Calculated properties

crystal & method & remark & electronic density of states at the Fermi energy [per eV per atom] & bare linear-in-T coefficient of the electronic specific heat [×10⁻⁴ k_B/K per atom] \\
\hline
Zr$_{63}$Ti$_{24}$Al$_{13}$ metallic glass & DFT (r2SCAN) & a learned potential made the glass & 1.1 & 3.1 \\